Calculated properties

At the DFT-PBEsol level, Li14MnCuO9 (P3) (+1% biaxial strain in the (0001) plane) shows a magnetic moment per atom of 0.16 μB per atom.
According to r2SCAN+U, Cs7Fe2O8 (P21/c) has a magnetic moment per atom of 0.41 μB per atom.
At the DFT (r2SCAN) level, In14GaSn (P4/mmm) shows a magnetic moment per atom of 0.00 μB per atom.
According to DFT (r2SCAN), BaBi7Ti6O24 (P1, #1) has a magnetic moment per atom of 0.03 μB per atom.
According to DFT (r2SCAN), Na3Ce2ThS6 (C2/m, #12) has a magnetic moment per atom of 0.00 μB per atom.
According to PBEsol+SOC, SrCu3O4 (Cmmm, #65) (-1.5% uniaxial strain along [010]) has a magnetic moment per atom of 0.05 μB per atom.
According to DFT (r2SCAN), Ce2PbH2 (I4/mmm, #139) has a magnetic moment per atom of 0.00 μB per atom.
According to DFT (r2SCAN), MnCoRuGa (F-43m) has a magnetic moment per atom of 0.00 μB per atom.